First-principles data

PBEsol+DMFT predicts that hexagonal Fe3Mn [P63/mmc] has an electronic heat capacity coefficient γ of 16.724 mJ/(mol K²).

PBEsol+DMFT predicts that Nb3Ti2Mo [Amm2] (on the lattice of Nb3W2Mo) has an electronic heat capacity coefficient γ of 27.906 mJ/(mol K²).

r2SCAN predicts that Ni3In [P63/mmc] has an isochoric heat capacity (50 K) of 23.2 J/(mol K), an isochoric heat capacity (100 K) of 60.8 J/(mol K), an isochoric heat capacity (200 K) of 86.8 J/(mol K), an isochoric heat capacity (298 K) of 93.6 J/(mol K), an isochoric heat capacity (600 K) of 98.4 J/(mol K) and an isochoric heat capacity (1000 K) of 99.2 J/(mol K).

r2SCAN gives rhombohedral CHf2N [R-3m] a vibrational entropy (50 K) of 5.2 J/(mol K), a vibrational entropy (100 K) of 22.8 J/(mol K), a vibrational entropy (200 K) of 56.4 J/(mol K), a vibrational entropy (298 K) of 84.4 J/(mol K), a vibrational entropy (600 K) of 144.8 J/(mol K) and a vibrational entropy (1000 K) of 193.2 J/(mol K).

r2SCAN predicts that monoclinic O6RhSr2Zn [P21/c] has a vibrational entropy (50 K) of 18 J/(mol K), a vibrational entropy (100 K) of 67 J/(mol K), a vibrational entropy (200 K) of 162 J/(mol K), a vibrational entropy (298 K) of 238 J/(mol K), a vibrational entropy (600 K) of 395 J/(mol K) and a vibrational entropy (1000 K) of 518 J/(mol K).

r2SCAN gives Hf2Se [P63/mmc] an energy above hull of 0.0 meV/atom, a cohesive energy of 6.02 eV/atom, a states at Fermi level of 0.35 per eV per atom, an unenhanced Sommerfeld coefficient of 2.49 mJ/(mol K²), a density of 11.56 g/cm³ and a formation energy with spin-orbit coupling of -0.931 eV/atom.

r2SCAN gives HfRhAu2 [P4/nmm] an energy above hull of 0.0 meV/atom, a cohesive energy of 5.30 eV/atom, a states at Fermi level of 0.45 per eV per atom, an unenhanced Sommerfeld coefficient of 4.28 mJ/(mol K²), a density of 16.44 g/cm³ and a formation energy with spin-orbit coupling of -0.650 eV/atom.

r2SCAN gives cubic GaHfIrRu [F-43m] an isochoric heat capacity (50 K) of 25.2 J/(mol K), an isochoric heat capacity (100 K) of 64.8 J/(mol K), an isochoric heat capacity (200 K) of 88.8 J/(mol K), an isochoric heat capacity (298 K) of 94.8 J/(mol K), an isochoric heat capacity (600 K) of 98.4 J/(mol K) and an isochoric heat capacity (1000 K) of 99.2 J/(mol K).